Compound & Symmetry & Theory & Result \\
\hline
Cs2BaCdAs2 & I4mm & r²SCAN & volume of the conventional unit cell 1864 Å³; number of atoms in the cell 48 \\
PdNi5 & Cmmm & EAM (force field) & volume of the conventional unit cell 139.6 Å³; number of atoms in the cell 12 \\
Tc$_{9}$Ge & Amm2, orthorhombic & r²SCAN & volume of the conventional unit cell (20 atoms) 283.4 Å³ \\
C$_{5}$H$_{12}$N$_{2}$S & P2$_{1}$/c, monoclinic & DFT-LDA & volume of the conventional unit cell (Z = 4) 632.6 Å³ \\
YNi$_{4}$Ge & Cmmm, orthorhombic & SG4 & volume of the conventional unit cell (Z = 2) 162.9 Å³ \\
NiZn$_{3}$ & P4/mmm, tetragonal & r²SCAN & volume of the conventional unit cell 51.34 Å³; number of formula units Z 1; volume per atom 12.83 Å³ \\
Sn$_{9}$Si$_{7}$ & P3m1, trigonal & MACE-MPA-0 (machine-learned potential) & volume of the conventional unit cell (16 atoms) 454.3 Å³ \\
Co$_{2}$ZrTl & Fm$\bar{3}$m, cubic & r²SCAN & volume of the conventional unit cell (Z = 4) 255.7 Å³ \\
In2GaAlO6 & Cm & MACE-MPA-0 (machine-learned potential) & volume of the conventional unit cell 240.2 Å³; number of atoms in the cell 20 \\
h-YMnO$_{3}$ & P6$_{3}$cm, hexagonal & HSEsol & volume of the conventional unit cell 360.6 Å³; number of formula units Z 6 \\
LaPd$_{4}$Sb$_{2}$ & P4$_{2}$/mnm, tetragonal & r²SCAN & volume of the conventional unit cell 279.7 Å³; number of formula units Z 2 \\
Nb3Au2 & I4/mmm & r2SCAN+D3(BJ) & volume of the conventional unit cell (10 atoms) 174.0 Å³ \\